[PBEsol] ordered Ga₀.₄Al₀.₆N in R3m: unit cell volume (hexagonal axes, 30 atoms) = 325.0 Å³
[r2SCAN] Ba₃P₁₄ in P2₁/c: cell volume V (Z = 2) = 881.6 Å³
[PBE] lithium fluoride: unit cell volume = 67.20 Å³, number of atoms in the cell = 8
[HSE06] ZnBeS₂ in I-42d: unit cell volume = 270.1 Å³, number of atoms in the cell = 16
[LDA] Ir₂AlSi in Fm-3m: volume of the conventional unit cell (16 atoms) = 210.7 Å³
[r2SCAN] Rb₃FeH₆ in Fm-3m: unit-cell volume (40 atoms) = 632.3 Å³
[PET-OMat-S (machine-learned potential)] Hf7AlC2N2 in Pmm2: unit cell volume (Z = 1) = 185.6 Å³
[r2SCAN] cotunnite-type calcium hydride in Pnma: volume of the conventional unit cell (12 atoms) = 142.1 Å³